When BiIrLa3O (space group No. 11) is calculated with r2SCAN+rVV10, the La–O nearest-neighbor distance is 2.33 Å, the La–Ir nearest-neighbor distance is 2.82 Å and the La–Bi nearest-neighbor distance is 3.35 Å.

We ran r²SCAN on Ti2Pd2Au3 (space group C2/m) and found that its DOS at the Fermi level (SOC included) is 0.53 per eV per atom.

We ran r2SCAN shifted to the HSE06 gap on BaEr4Si5O17 (space group P21/m) and found that its refractive index at 589 nm for light polarized along b is 1.71, its refractive index nc at 589 nm is 1.73 and its refractive index at 589 nm normal to the bc plane is 1.74.

When an Al(Nb) center in L12 Ru3Nb (site fraction 1/8) is calculated with PBEsol, the substitutional energy is 0.57 eV.